Simulation summary

crystal & space group & functional & electronic density of states near the Fermi level (within about 0.2 eV) [states/eV per atom] \\
\hline
CoNiB2 & Pmc21 & DFT-LDA & 0.590 \\